When tetragonal iron fluoride FeF4 in I4/m is calculated with r²SCAN+U+rVV10, the net moment is 0.00 μB/formula unit.
When trigonal calcium rhenium oxide CaRe2O8 in P-3m1 is calculated with DFT-r2SCAN, the net moment is 0.00 μB/formula unit.
When tetragonal potassium manganese phosphide KMnP in P4/nmm is calculated with DFT-r2SCAN, the net moment is 0.00 μB/formula unit.
When Mn3SeTe2 in P-3m1 is calculated with DFT-PBEsol (remark: another spin order may be lower), the net moment is 12.71 μB/formula unit.